{"formula": "TiV₂C₃", "sg": "Immm", "xc": "r²SCAN", "volume of the conventional unit cell [Å³]": 111.2, "number of atoms in the cell": 12}
{"formula": "RuVO₃", "sg": "R3c", "xc": "PET-OMat-S (machine-learned potential)", "volume of the conventional unit cell (hexagonal axes, 30 atoms) [Å³]": 314.4}
{"formula": "Pd2Se3", "sg": "Pmmn", "xc": "r²SCAN", "volume of the conventional unit cell (10 atoms) [Å³]": 249.1}
{"formula": "Ge₂VO₆", "sg": "Cmmm", "xc": "r2SCAN+U", "volume of the conventional unit cell [Å³]": 340.9, "number of formula units Z": 4, "volume per atom [Å³]": 9.470}
{"formula": "FeB", "sg": "Cmcm", "xc": "PBEsol", "volume of the conventional unit cell [Å³]": 62.70, "number of formula units Z": 4}
{"formula": "antiperovskite FeCo₃N", "xc": "r²SCAN", "volume of the conventional unit cell [Å³]": 51.35, "number of formula units Z": 1}
{"formula": "LiBi₃O₆", "sg": "R3", "xc": "r2SCANh", "volume of the conventional unit cell (hexagonal axes, Z = 3) [Å³]": 424.2, "volume per atom [Å³]": 14.14}
{"formula": "HgGa₂Te₂", "sg": "P-3m1", "xc": "r2SCAN+rVV10", "volume of the conventional unit cell [Å³]": 157.6, "number of formula units Z": 1}
{"formula": "NaCl-type potassium hydride", "xc": "PET-OMAD-S (machine-learned potential)", "volume of the conventional unit cell (8 atoms) [Å³]": 176.2, "volume per atom [Å³]": 22.03}
{"formula": "α′-Ag₃In", "sg": "Pm-3m", "xc": "LDA", "volume of the conventional unit cell [Å³]": 68.90, "number of atoms in the cell": 4}
{"formula": "ordered BeSn₀.₅Si₀.₅As₂", "sg": "P2₁", "xc": "r²SCAN", "volume of the conventional unit cell [Å³]": 329.0, "number of atoms in the cell": 16}
{"formula": "Ba2AgIn4Al3", "sg": "P-4m2", "xc": "PET-OMat-S (machine-learned potential)", "volume of the conventional unit cell (10 atoms) [Å³]": 273.1, "volume per atom [Å³]": 27.31}